Simulation summary

According to rigid-ion Morse (force field), trigonal lithium calcium silicate (space group P3_121) has a conventional cell volume (24 atoms) of 266.7 Å³.

According to vdW-DF, orthorhombic In2AlGa2P3S3 (space group Pmm2) has a volume of the conventional unit cell of 276.3 Å³ and a number of formula units Z of 1.

At the r²SCAN0 level, scheelite zirconium germanate shows a unit cell volume (24 atoms) of 246.5 Å³.

According to DFT (r2SCAN), monoclinic Cu16Fe8Si7PSe32 (space group C2) has a unit cell volume of 2698 Å³, a number of atoms in the cell of 128 and a volume per atom of 21.08 Å³.

At the r²SCAN+D4 level, monoclinic Ti2Nb4N3I2Cl4 (space group C2/m) shows a unit cell volume of 556.5 Å³ and a number of formula units Z of 2.

At the DFT (r2SCAN) level, monoclinic Ba3Ir4Zn2 (space group C2/m) shows a cell volume (18 atoms) of 437.4 Å³.

According to DFT (PBE), orthorhombic SrAg2ZrSe4 (space group Cmm2) has a cell volume V of 414.6 Å³ and a number of atoms in the cell of 16.

According to WC, Rb (space group I4/mmm) (remark: doubtful: it relaxed to a cell whose proportions differ from the given one's by over 8%) has a unit cell volume (2 atoms) of 144.7 Å³ and a volume per atom of 72.33 Å³.

According to r²SCAN+U, Li11Co6O18 (space group P1) has a volume of the unit cell (35 atoms) of 285.2 Å³ and a volume per atom of 8.150 Å³.

At the rev-vdW-DF2 level, trigonal Ge2SbGaTe5 (space group P3m1) shows a volume of the conventional unit cell of 255.5 Å³, a number of atoms in the cell of 9 and a volume per atom of 28.39 Å³.

According to DFT (PBEsol), rhombohedral Re3TiS4Te4 (space group R3m) has a volume of the unit cell (hexagonal axes) of 769.9 Å³ and a number of atoms in the cell of 36.

According to DFT (r2SCAN), tetragonal Ti2InSb3 (space group P-4m2) has a unit-cell volume of 131.3 Å³ and a number of formula units Z of 1.

At the DFT (PBEsol) level, NaMnF4 (space group Cmmm) shows a unit-cell volume of 154.1 Å³ and a number of atoms in the cell of 12.

At the r²SCAN+U level, CuCdO2 (space group P2/c) shows a unit cell volume (24 atoms) of 280.1 Å³.

According to DFT (r2SCAN), rhombohedral LiCdInS2 (space group R3m) has a conventional cell volume (hexagonal axes, 15 atoms) of 332.7 Å³ and a volume per atom of 22.18 Å³.

According to MACE-MPA-0 (machine-learned potential), GeSiC (space group Cm) (remark: doubtful: it relaxed to a cell whose proportions differ from the given one's by over 8%) has a unit cell volume of 171.1 Å³, a number of atoms in the cell of 12 and a volume per atom of 14.26 Å³.

At the r²SCAN+U level, orthorhombic KLi2FeO3 (space group Cmcm) shows a volume of the conventional unit cell (28 atoms) of 337.4 Å³.

According to DFT (r2SCAN), cubic La3Au3Bi4 (space group I-43d) has a unit cell volume (40 atoms) of 1124 Å³ and a volume per atom of 28.09 Å³.

According to DFT (r2SCAN), RbKC2O2 (space group Cmcm) has a unit cell volume of 418.8 Å³ and a number of atoms in the cell of 24.

At the DFT (PBE) level, cubic silver niobate (space group Fd-3m) shows a unit-cell volume (Z = 16) of 1163 Å³ and a volume per atom of 14.54 Å³.

At the r²SCAN+U level, orthorhombic NaCrO2(SO4) (space group Ama2) shows a volume of the conventional unit cell (36 atoms) of 486.7 Å³.

According to DFT (r2SCAN), orthorhombic DyAlB4 (space group Cmmm) has a conventional cell volume (Z = 4) of 243.4 Å³.

According to DFT (LDA), BaCu2Ni (space group R3m) has a unit cell volume (hexagonal axes, Z = 3) of 227.4 Å³.

At the PET-OMat-S (machine-learned potential) level, TaW2MoP4 (space group P-6m2) shows a volume of the conventional unit cell of 119.1 Å³, a number of formula units Z of 1 and a volume per atom of 14.89 Å³.

According to PET-OMAD-S (machine-learned potential), monoclinic Na3LuAs2 (space group C2/m) has a volume of the conventional unit cell of 259.4 Å³, a number of atoms in the cell of 12 and a volume per atom of 21.61 Å³.

According to DFT (r2SCAN), tetragonal ZrNi2Ge3 (space group I4/mmm) has a volume of the unit cell (24 atoms) of 366.7 Å³.

According to DFT (PBEsol), trigonal Rb2Cd2PAs (space group P3m1) has a unit cell volume (6 atoms) of 200.4 Å³ and a volume per atom of 33.40 Å³.

According to DFT (LDA), rhombohedral V4Pt (space group R-3m) has a unit cell volume (hexagonal axes, Z = 3) of 193.6 Å³ and a volume per atom of 12.90 Å³.

At the DFT (r2SCAN) level, rhombohedral Cs2NaPd3Tl4 (space group R3m) shows a cell volume V (hexagonal axes, 30 atoms) of 946.8 Å³.

According to PET-MAD-S 1.6 (machine-learned potential), orthorhombic HfNbTi2C4 (space group Cmmm) has a cell volume V (Z = 2) of 176.8 Å³ and a volume per atom of 11.05 Å³.

According to DFT (r2SCAN), tetragonal V5MoSb2 (space group P-4m2) has a unit cell volume (8 atoms) of 120.2 Å³.

According to SevenNet-l3i5 (machine-learned potential), monoclinic OsCoSb4 (space group P2/m) has a volume of the unit cell (Z = 1) of 126.7 Å³.